Calculated properties

ScMg5 (space group Cmmm)
functional: DFT (r2SCAN)
CIELAB lightness: 87
redness (a*): -1
b*: 2
CIELAB chroma: 3

MnMoSc (space group Imma)
functional: DFT (r2SCAN)
magnitude of C_Q(Mo): 5.31 MHz
highest Mo NQR frequency: 1.54 MHz
V_zz(Mn): -3.15 ×10²¹ V/m²
Mn-site field-gradient asymmetry parameter: 0.20
magnitude of C_Q(Mn): 25.1 MHz
highest Mn NQR frequency: 7.49 MHz

open-framework Si (Si24), at T = 600 K
functional: DFT (r2SCAN)
a-axis lattice thermal conductivity of a single 100 nm grain: 20 W/mK
intragrain lattice thermal conductivity along b for a grain size of 100 nm: 13 W/mK
κ_L ∥ c (within one 100 nm grain): 6.1 W/mK

Sn3Pt2(0001) surface (space group P63/mmc)
functional: r2SCAN+rVV10
specific surface energy: 1.05 J/m2